DFT results

r2SCAN+rVV10 predicts that Ca3LaSb3 [R-3] has a volume of the conventional unit cell (hexagonal axes, 42 atoms) of 1480 Å³.
DFT (r2SCAN) predicts that triclinic La7TbBi7IO32 [P1] has a unit cell volume (48 atoms) of 704.6 Å³.